First-principles data

When Y3Cu4Ge4 [Immm] is calculated with DFT-r2SCAN, the electrons per atom (filled shells, Y 4d) is 2.1, the band centre from the Fermi level (filled shells, Y 4d) is -2.45 eV, the electrons per atom (filled shells, Cu 3d) is 9.7, the band centre from the Fermi level (filled shells, Cu 3d) is -3.45 eV, the electrons per atom (filled shells, Ge 4s) is 1.4 and the band centre from the Fermi level (filled shells, Ge 4s) is -9.05 eV. When ZrFeIrIn [F-43m] is calculated with DFT-r2SCAN, the electrons per atom (filled shells, Zr 4d) is 3.1, the band centre from the Fermi level (filled shells, Zr 4d) is -2.64 eV, the electrons per atom (filled shells, Fe 3d) is 6.7, the band centre from the Fermi level (filled shells, Fe 3d) is -2.43 eV, the electrons per atom (filled shells, Ir 5d) is 8.0 and the band centre from the Fermi level (filled shells, Ir 5d) is -2.92 eV. We ran DFT-r2SCAN on LaScPd2Zn2 [P-3m1] and found that its electrons per atom (filled shells, Pd 4d) is 9.4, its band centre from the Fermi level (filled shells, Pd 4d) is -3.32 eV, its electrons per atom (filled shells, Zn 3d) is 9.9 and its band centre from the Fermi level (filled shells, Zn 3d) is -7.35 eV. When Ca2IrZn3 [P63/mmc] is calculated with DFT-r2SCAN, the electrons per atom (filled shells, Ir 5d) is 8.7, the band centre from the Fermi level (filled shells, Ir 5d) is -2.21 eV, the electrons per atom (filled shells, Zn 3d) is 10 and the band centre from the Fermi level (filled shells, Zn 3d) is -7.30 eV. We ran DFT-r2SCAN on Sc2Pt3In2 [C2/m] and found that its electrons per atom (filled shells, Sc 3d) is 1.7, its band centre from the Fermi level (filled shells, Sc 3d) is -2.55 eV, its electrons per atom (filled shells, Pt 5d) is 9.0, its band centre from the Fermi level (filled shells, Pt 5d) is -3.57 eV, its electrons per atom (filled shells, In 5s) is 1.2 and its band centre from the Fermi level (filled shells, In 5s) is -6.09 eV. We ran DFT-r2SCAN on Pd15In4Bi [P4/mmm] and found that its electrons per atom (filled shells, Bi 6s) is 1.7, its band centre from the Fermi level (filled shells, Bi 6s) is -11.18 eV, its electrons per atom (filled shells, Bi 6p) is 2.9 and its band centre from the Fermi level (filled shells, Bi 6p) is -4.59 eV. When KGaAsH [P3m1] is calculated with DFT-r2SCAN, the electrons per atom (filled shells, K 3p) is 6.0, the band centre from the valence band top (filled shells, K 3p) is -14.06 eV, the electrons per atom (filled shells, Ga 4s) is 1.0, the band centre from the valence band top (filled shells, Ga 4s) is -6.84 eV, the electrons per atom (filled shells, Ga 4p) is 2.0 and the electrons per atom (filled shells, As 4s) is 1.5. We ran DFT-r2SCAN on La3Rh4Al7 [C2/m] and found that its electrons per atom (filled shells, La 5d) is 2.3, its band centre from the Fermi level (filled shells, La 5d) is -2.57 eV, its electrons per atom (filled shells, La 4f) is 0.2, its band centre from the Fermi level (filled shells, La 4f) is -1.76 eV, its electrons per atom (filled shells, Rh 4d) is 8.4 and its band centre from the Fermi level (filled shells, Rh 4d) is -2.59 eV.